Calculated properties

Cs2TlZrOF5 (space group I4mm) by r²SCAN => mean Bader basin volume (Cs) 36.8 Å³, mean Bader basin volume (Tl) 28.1 Å³, mean Bader basin volume (Zr) 10.1 Å³, mean Bader basin volume (O) 18.7 Å³, mean Bader basin volume (F) 16.6 Å³
Mg3Ir2Al (space group Fd-3m) by r²SCAN => states at the Fermi level 0.28 per eV per atom